DFT results

Ba₂SrZr₃O₉ (Pmm2, No. 25) by HSE06 → computed bandgap 4.78 eV